Calculated properties

Rb₂LiBi [P6₃/mmc]
functional: HSE06+D3
cell volume (8 atoms): 288.9 Å³

IrV₂O₆ [P4₂/mnm]
functional: r²SCAN
cell volume: 180.5 Å³
number of formula units Z: 2
volume per atom: 10.03 Å³

ZrScRh10 [C2/m]
functional: PBEsol
cell volume: 344.6 Å³
number of atoms in the cell: 24

Cd₂HgS₂Se [Imm2]
functional: Stillinger-Weber (force field)
cell volume (Z = 2): 310.5 Å³

HfRu₆Zn [P-6m2]
functional: PBEsol
cell volume: 113.3 Å³
number of formula units Z: 1

Au₂AsTe [Cm]
functional: r2SCAN+rVV10
cell volume (8 atoms): 188.1 Å³
volume per atom: 23.51 Å³

LiMnF₄ [R3]
functional: r2SCAN+U
cell volume (hexagonal axes, Z = 9): 841.3 Å³
volume per atom: 15.58 Å³

In₃₁GeN₃₂ [Pm-3m]
functional: r²SCAN
cell volume (64 atoms): 805.1 Å³

tetragonal lead(II) titanate [P4mm]
functional: MACE-MPA-0 (machine-learned potential)
cell volume: 72.17 Å³
number of formula units Z: 1

LaRhPdIn₂ [P4/nmm]
functional: r²SCAN
cell volume (Z = 2): 224.8 Å³

BaMg₂Te₃ [Immm]
functional: r²SCAN
cell volume (12 atoms): 400.0 Å³

CsKAs₂ [Amm2]
functional: r2SCAN+rVV10
cell volume: 278.7 Å³
number of atoms in the cell: 8

Zr₃₆In₁₈N₁₉ [P3m1]
functional: r²SCAN
cell volume: 1265 Å³
number of formula units Z: 1

CrO(PO4) [P4/n]
functional: HSE06+D3
cell volume (14 atoms): 156.7 Å³
volume per atom: 11.19 Å³

Al₂RuO₆ [P4₂/mnm]
functional: r²SCAN
cell volume (Z = 2): 169.9 Å³

Lu₄Hf₂C₅ [C2/m]
functional: r²SCAN
cell volume (Z = 2): 341.4 Å³